First-principles data

## RbUSe2 in R-3m
PBE results
magnetic moment: 3.0 μB per formula unit

## BaVO2H in P4/mmm, no. 123
LDA results
net moment per formula unit: 0.48 μB